rocksalt yttrium nitride (Fm-3m), neutral N-site vacancy, at the N-rich extreme by DFT (r2SCAN) -> defect formation energy without geometry optimisation 3.95 eV